At the r2SCAN+rVV10 level, ThUPdPt5 (P4/mmm) (remark: the magnetic order is undecided) shows a total magnetization of 2.33 μB per formula unit.
According to PBEsol, tetragonal CuNi$_3$Co$_2$ (P4/mmm) has a total magnetization of 5.07 μB per formula unit.